[r²SCAN+rVV10] KTcH2Br8 [P-1]: magnitude of the Tc quadrupole coupling constant = 12.8 MHz, highest nuclear quadrupole resonance frequency of technetium = 2.12 MHz, H-site Vzz = 1.50 ×10²¹ V/m², quadrupole asymmetry parameter for hydrogen = 0.01, magnitude of the H quadrupole coupling constant = 0.104 MHz, highest nuclear quadrupole resonance frequency of hydrogen = 0.078 MHz
[r2SCAN meta-GGA] In2TeSe2 [I41md] (remark: signs depend on the cell's orientation): second harmonic generation (SHG) coefficient d33 = 15.8 pm/V, second harmonic generation (SHG) coefficient d31 = -3.83 pm/V
[r²SCAN+rVV10] PbInI3 [R-3]: enthalpy of formation = -0.6 eV per atom
[r²SCAN+rVV10] Ba2ZnP2 [Ibam]: mean Ba on-site force constant = 65 N/m, mean Zn on-site force constant = 90 N/m, mean P on-site force constant = 84 N/m
[r2SCAN meta-GGA] ScOsB2 [Pnma]: PDOS(EF) of scandium 3d orbitals per eV per atom of Sc = 0.25, PDOS(EF) of osmium 5d orbitals per eV per atom of Os = 0.64, PDOS(EF) of boron 2p orbitals per eV per atom of B = 0.14
[r2SCAN meta-GGA] CsBrO3 [R3m]: magnitude of the Br quadrupole coupling constant = 340 MHz, highest nuclear quadrupole resonance frequency of bromine = 170 MHz, O-site Vzz = 19.3 ×10²¹ V/m², quadrupole asymmetry parameter for oxygen = 0.07, magnitude of the O quadrupole coupling constant = 11.9 MHz, highest nuclear quadrupole resonance frequency of oxygen = 3.57 MHz
[r²SCAN+rVV10] Be2ICl3 [Cm]: effective mass of holes at an angle of 23° to [10−1] = 5.9 m_e, hole effective mass along the b axis = 11 m_e, effective mass of holes at an angle of 20° to [101] = 17 m_e
[r2SCAN meta-GGA] ThTiSi3 [P63/mmc]: magnitude of the Ti quadrupole coupling constant = 16.3 MHz, highest nuclear quadrupole resonance frequency of titanium = 3.49 MHz, Si-site Vzz = 1.06 ×10²¹ V/m², quadrupole asymmetry parameter for silicon = 0.03
[DFT (PBEsol)] SrV2O6 [C2/m], (110) surface, 10.0 Å film (remark: doubtful: this method may have relaxed the cell to another structure than the given one): calculated direct band gap = 2.469 eV
[r²SCAN+rVV10] Sn3Se2S2 [C2/m], T/K = 600: lattice thermal conductivity κL = 1.0 W m⁻¹ K⁻¹, κL (isotopically pure) = 1.0 W m⁻¹ K⁻¹, κL at 100 nm grain size = 0.88 W m⁻¹ K⁻¹, thermal diffusivity α (lattice only) = 0.70 mm²/s, volumetric heat capacity at constant volume = 1.47 MJ/(m³ K), specific-heat-weighted anharmonic phonon linewidth in percent of frequency = 4.7
[r2SCAN meta-GGA] BaOsF6 [R-3]: onset of opposite-spin states below the top of the valence band = 0.67 eV, width of the fully spin-polarized energy window above the CBM = 2.34 eV
[r2SCAN meta-GGA] tetragonal WSi2 [I4/mmm]: length of lattice vector a = 3.211 Å, lattice constant c = 7.800 Å [experimental value: a = 3.212, c = 7.835 Å (MoSi2 type)]